{"formula": "CuCo₂GaO₄", "sg": "C2/m, no. 12", "xc": "LDA", "volume of the unit cell [Å³]": 155.3, "number of formula units Z": 2, "volume per atom [Å³]": 9.709}